- Pd3AgGa2 [P4/mmm]: r²SCAN V<sub>zz</sub>(Ag) -1.71 ×10²¹ V/m², EFG asymmetry parameter η at the Ag site 0.00, V<sub>zz</sub>(Ga) -0.76 ×10²¹ V/m², EFG asymmetry parameter η at the Ga site 0.00, absolute value of the nuclear quadrupole coupling constant of gallium 3.15 MHz, highest Ga NQR frequency 1.58 MHz
- BaZrMoN<sub>4</sub> [P2<sub>1</sub>/m, monoclinic]: r²SCAN V<sub>zz</sub>(Ba) -21.1 ×10²¹ V/m², EFG asymmetry parameter η at the Ba site 0.02, absolute value of the nuclear quadrupole coupling constant of barium 121 MHz, highest Ba NQR frequency 60.3 MHz, V<sub>zz</sub>(Zr) -9.38 ×10²¹ V/m², EFG asymmetry parameter η at the Zr site 0.19
- Sr<sub>2</sub>RhPt<sub>3</sub>Ga<sub>4</sub> [P-4m2, tetragonal]: r²SCAN V<sub>zz</sub>(Sr) 1.38 ×10²¹ V/m², EFG asymmetry parameter η at the Sr site 0.05, absolute value of the nuclear quadrupole coupling constant of strontium 10.2 MHz, highest Sr NQR frequency 1.70 MHz, V<sub>zz</sub>(Rh) 3.94 ×10²¹ V/m², EFG asymmetry parameter η at the Rh site 0.00
- ZrNi [Pnma, orthorhombic]: r²SCAN V<sub>zz</sub>(Zr) 5.88 ×10²¹ V/m², EFG asymmetry parameter η at the Zr site 0.82, absolute value of the nuclear quadrupole coupling constant of zirconium 25.0 MHz, highest Zr NQR frequency 6.82 MHz, V<sub>zz</sub>(Ni) -4.12 ×10²¹ V/m², EFG asymmetry parameter η at the Ni site 0.81
- Ti<sub>4</sub>GaC<sub>2</sub>Sb [P-6m2, hexagonal]: r²SCAN V<sub>zz</sub>(Sb) -26.7 ×10²¹ V/m², EFG asymmetry parameter η at the Sb site 0.00, absolute value of the nuclear quadrupole coupling constant of antimony 350 MHz, highest Sb NQR frequency 105 MHz
- ordered Mg<sub>0.6</sub>Zn<sub>0.4</sub> [P4<sub>2</sub>/mnm, tetragonal]: r²SCAN V<sub>zz</sub>(Zn) 1.87 ×10²¹ V/m², EFG asymmetry parameter η at the Zn site 0.58, absolute value of the nuclear quadrupole coupling constant of zinc 5.53 MHz, highest Zn NQR frequency 1.57 MHz
- Nb<sub>4</sub>C<sub>3</sub>As [P6<sub>3</sub>/mmc, hexagonal]: r²SCAN V<sub>zz</sub>(As) -4.59 ×10²¹ V/m², EFG asymmetry parameter η at the As site 0.00, absolute value of the nuclear quadrupole coupling constant of arsenic 34.5 MHz, highest As NQR frequency 17.3 MHz
- RhPt<sub>4</sub>Cu<sub>7</sub> [P-3m1, trigonal]: r²SCAN V<sub>zz</sub>(Rh) -3.34 ×10²¹ V/m², EFG asymmetry parameter η at the Rh site 0.00
- Ca<sub>2</sub>Pd<sub>3</sub>Sn [R-3m, rhombohedral]: r²SCAN V<sub>zz</sub>(Ca) 0.39 ×10²¹ V/m², EFG asymmetry parameter η at the Ca site 0.00, absolute value of the nuclear quadrupole coupling constant of calcium 0.385 MHz, highest Ca NQR frequency 0.082 MHz, V<sub>zz</sub>(Pd) -7.69 ×10²¹ V/m², EFG asymmetry parameter η at the Pd site 0.36
- LiNiF<sub>4</sub> [C2/m, monoclinic]: r2SCAN+U V<sub>zz</sub>(Li) -0.045 ×10²¹ V/m², EFG asymmetry parameter η at the Li site 0.47, absolute value of the nuclear quadrupole coupling constant of lithium 0.044 MHz, highest Li NQR frequency 0.023 MHz, V<sub>zz</sub>(Ni) -7.57 ×10²¹ V/m², EFG asymmetry parameter η at the Ni site 0.30
- InRuF<sub>6</sub> [C2/m, monoclinic]: r2SCAN+rVV10 V<sub>zz</sub>(In) -9.14 ×10²¹ V/m², EFG asymmetry parameter η at the In site 0.81, absolute value of the nuclear quadrupole coupling constant of indium 171 MHz, highest In NQR frequency 26.9 MHz, V<sub>zz</sub>(Ru) -16.4 ×10²¹ V/m², EFG asymmetry parameter η at the Ru site 0.18
- LaCo<sub>2</sub>B<sub>2</sub>C [I4/mmm, tetragonal]: r²SCAN V<sub>zz</sub>(La) 11.9 ×10²¹ V/m², EFG asymmetry parameter η at the La site 0.00, absolute value of the nuclear quadrupole coupling constant of lanthanum 59.1 MHz, highest La NQR frequency 12.7 MHz, V<sub>zz</sub>(Co) 4.86 ×10²¹ V/m², EFG asymmetry parameter η at the Co site 0.00